DFT results

r2SCAN+SOC predicts that holes in the valence band of monoclinic MgHg2Te3 [Cc] (remark: The undoped crystal's own electrons and holes change the coefficient by 10 μV/K or more up to 10¹⁸ per cm³ at 600 K and up to 10¹⁹ at 900 K, and the second set's often at heavier doping and lower temperature too. Those values, of which some even have their sign reversed, hang on the gap, and on giving electrons and holes the same relaxation time. r2SCAN usually makes a gap too narrow. HSE06 gives these bands a gap of 0.77 eV) has a maximum PF/τ at 300 K of 5.7 ×10¹⁰ W/(m K² s), a maximum PF/τ at 600 K of 16 ×10¹⁰ W/(m K² s) and a maximum PF/τ at 900 K of 28 ×10¹⁰ W/(m K² s). r²SCAN predicts that hexagonal YCo3B2 [P6/mmm] has a spin contribution to the Co magnetic moment of 0.63 μB.